crystal & system & theory & activation energy for 3D migration [eV] \\
\hline
aluminum arsenide & interstitial H (H$_\text{i}$) diffusion, q=+1 & RPA+ on HSE06's orbitals & 0.59 \\